Computed values

Q: What does r²SCAN+rVV10, harmonic give for AgNa₃Br₄ (space group #221) (element: Ag)?
A: The r2SCAN rms vibrational amplitude of Ag per Cartesian direction at 298 K is 0.175 angstrom.